RPBE run on Cd14MgSc [P4/mmm, tetragonal], (101) slab (remark: relaxed again to a volume 10% larger than its try's) finished: DFT-RPBE adsorption energy E_ads of H = 0.04 eV, DFT-RPBE adsorption energy E_ads of O = -0.99 eV, ΔE_H* − ΔE_O* (RPBE) = 1.03 eV